First-principles data

tetragonal Mg2TiO4 (magnesium titanium oxide) (P4122) | HSE06 | volume of the unit cell (Z = 4) 299.0 Å³ | volume per atom 10.68 Å³
hexagonal ZrTe2 (zirconium telluride) (P63mc) | rev-vdW-DF2 | cell volume 182.6 Å³ | number of atoms in the cell 6
tetragonal Sr2Se3 (strontium selenide) (I41md) | PET-OMat-S (machine-learned potential) | volume of the conventional unit cell (Z = 4) 578.1 Å³
rhombohedral Hg2Be3S5 (mercury beryllium sulfide) (R3m) | PET-OMat-S (machine-learned potential) | volume of the conventional unit cell (hexagonal axes, 30 atoms) 564.3 Å³
cubic La3GaBr3 (lanthanum gallium bromide) (Pm-3m) | r²SCAN | conventional cell volume 231.1 Å³ | number of atoms in the cell 7 | volume per atom 33.01 Å³
monoclinic Bi3AsTe2 (C2/c) | r2SCAN+rVV10 | unit cell volume 739.4 Å³ | number of formula units Z 4 | volume per atom 30.81 Å³
cubic RbAlO2 (rubidium aluminum oxide) (Fd-3m) | r2SCAN+rVV10 | cell volume 512.3 Å³ | number of atoms in the cell 32
monoclinic TaNbRe2 intermetallic (C2/m) | PET-OMat-S (machine-learned potential) | cell volume V (8 atoms) 131.7 Å³